DFT results

DFT-r2SCAN run on Pt4ScCa2Si3 (P-4m2, No. 115) finished: Pt–Si nearest-neighbor distance = 2.36 Å, Sc–Pt nearest-neighbor distance = 2.62 Å, Ca–Pt nearest-neighbor distance = 3.18 Å
r²SCAN+U run on Pu2CdCuO8 (Cmmm, No. 65) finished: Pu–O nearest-neighbor distance = 1.88 Å, Cu–O nearest-neighbor distance = 1.93 Å, Cd–O nearest-neighbor distance = 2.08 Å
DFT-r2SCAN run on ZnFeZr2 (P4/mmm, No. 123) finished: Zr–Fe nearest-neighbor distance = 2.79 Å, Zr–Zn nearest-neighbor distance = 2.89 Å
DFT-r2SCAN run on SnInLa2 (Imma, No. 74) finished: In–Sn nearest-neighbor distance = 3.06 Å, La–Sn nearest-neighbor distance = 3.46 Å
DFT-r2SCAN run on La5Sc (Cmmm) finished: La–Sc nearest-neighbor distance = 3.67 Å, smallest lanthanum–lanthanum separation d_min = 3.68 Å
DFT-r2SCAN run on Al2InF9 (P321, No. 150) finished: Al–F nearest-neighbor distance = 1.80 Å, In–F nearest-neighbor distance = 2.07 Å
DFT-r2SCAN run on Sn2IrNiSr (P4/nmm, No. 129) finished: Ni–Sn nearest-neighbor distance = 2.56 Å, Ir–Sn nearest-neighbor distance = 2.65 Å, Sr–Ni nearest-neighbor distance = 3.38 Å
DFT-r2SCAN run on MnPd7As2 (I4/mmm) finished: Pd–As nearest-neighbor distance = 2.47 Å, Mn–Pd nearest-neighbor distance = 2.79 Å, smallest palladium–palladium separation d_min = 2.79 Å
DFT-r2SCAN run on ZnPt6Y2B (R-3m, No. 166) finished: Pt–B nearest-neighbor distance = 2.09 Å, Pt–Zn nearest-neighbor distance = 2.52 Å, Y–Pt nearest-neighbor distance = 3.00 Å
r²SCAN+rVV10 run on C15H18ClNO2 (P21, No. 4) finished: H–N nearest-neighbor distance = 1.06 Å, C–H nearest-neighbor distance = 1.08 Å, C–O nearest-neighbor distance = 1.25 Å, smallest carbon–carbon separation d_min = 1.38 Å, C–Cl nearest-neighbor distance = 1.74 Å
DFT-r2SCAN run on ZrAgGe2O7 (C2, No. 5) finished: Ge–O nearest-neighbor distance = 1.73 Å, Zr–O nearest-neighbor distance = 2.00 Å, Ag–O nearest-neighbor distance = 2.20 Å
DFT-r2SCAN run on HfSc (P-6m2, No. 187) finished: Sc–Hf nearest-neighbor distance = 3.16 Å
r²SCAN+rVV10 run on AuPrSb2 (P4/nmm, No. 129) finished: Au–Sb nearest-neighbor distance = 2.84 Å, smallest antimony–antimony separation d_min = 3.11 Å, Pr–Sb nearest-neighbor distance = 3.24 Å
r²SCAN+rVV10 run on PaTlBr6 (R-3, No. 148) finished: Pa–Br nearest-neighbor distance = 2.71 Å, Tl–Br nearest-neighbor distance = 3.28 Å
r²SCAN+rVV10 run on ThSrP2S8 (P42/mbc, No. 135) finished: P–S nearest-neighbor distance = 2.00 Å, Th–S nearest-neighbor distance = 2.83 Å, Sr–S nearest-neighbor distance = 3.10 Å
DFT-r2SCAN run on TiCrAs2 (P-3m1) finished: Cr–As nearest-neighbor distance = 2.54 Å, Ti–As nearest-neighbor distance = 2.61 Å